Computed values

BaGeTeO6 (space group P-6c2), F on O's site by r2SCAN with HSE06 band edges -> transition level above valence band (+1/0) 3.69 eV, transition level below conduction band (+1/0) 1.25 eV, transition level above valence band (0/-1) 3.73 eV, transition level below conduction band (0/-1) 1.22 eV
CdInPS (space group R3m, rhombohedral), indium vacancy by r2SCAN+rVV10 with HSE06 band edges (remark: further charges may be stable) -> transition level above valence band (-2/-3) 1.40 eV, transition level below conduction band (-2/-3) 0.18 eV
Ba4TiSb4 (space group P4_2/nmc, tetragonal), antimony vacancy by r2SCAN+rVV10 with HSE06 band edges -> transition level above valence band (+2/+1) 0.51 eV, transition level below conduction band (+2/+1) 0.58 eV, transition level above valence band (+1/0) 0.97 eV, transition level below conduction band (+1/0) 0.11 eV
Cd3BeS4 (space group I-42m, tetragonal), hydrogen interstitial by HSE06 -> transition level above valence band (+1/-1) 2.21 eV, transition level below conduction band (+1/-1) 0.50 eV
NaBH4 (space group P42/nmc), Mg on Na's site by HSE06 (remark: further charges may be stable) -> transition level above valence band (+1/-1) 6.03 eV, transition level below conduction band (+1/-1) 1.59 eV
Sn2P2Se6 (space group P2_1/c, monoclinic), sulfur dopant on a selenium site, crystallographic site 4e, x/a = 0.1, y/b = 0.19, z/c = 0.94 by r2SCAN+rVV10 with HSE06 band edges (remark: further charges may be stable) -> transition level above valence band (0/-2) 1.63 eV, transition level below conduction band (0/-2) 0.08 eV
baddeleyite (ZrO2), complex of a calcium dopant on a zirconium site and a lanthanum dopant on a zirconium site by PBE0 (remark: the host may rearrange around Ca_Zr–La_Zr(0); the host may rearrange around Ca_Zr–La_Zr(-1)) -> transition level above valence band (0/-1) 1.14 eV
BaHf(BO3)2 (space group R-3c, rhombohedral), silicon dopant on a boron site by HSE06 -> transition level above valence band (+1/0) 3.79 eV, transition level below conduction band (+1/0) 2.81 eV, transition level above valence band (0/-1) 4.19 eV, transition level below conduction band (0/-1) 2.41 eV
InGaZnO4 (space group P2/m, monoclinic), complex of a tungsten dopant on an indium site and a gallium vacancy, ordered arrangement of the alloy atoms by PBE0 (remark: W_In–v_Ga(0) can rearrange into a lower defect; W_In–v_Ga can rearrange into a lower defect) -> transition level above valence band (+1/0) 1.31 eV, transition level above valence band (0/-1) 3.28 eV
Hf3O3N2 (space group Cm), Mn on Hf's site, site 2a at 0.73 0 0.88 by HSE06 -> transition level above valence band (-1/-2) 2.33 eV, transition level below conduction band (-1/-2) 2.22 eV
Si2(CN2)N2 (space group Aea2, orthorhombic), phosphorus dopant on a nitrogen site, Wyckoff 8b, (x, y, z) = (0.03, 0.09, 0.06) by HSE06 -> transition level above valence band (+2/+1) 1.03 eV, transition level below conduction band (+2/+1) 4.76 eV, transition level above valence band (+1/0) 1.16 eV, transition level below conduction band (+1/0) 4.63 eV
α-GeS, oxygen dopant on a sulfur site by HSE06 -> transition level above valence band (0/-2) 1.66 eV, transition level below conduction band (0/-2) 0.03 eV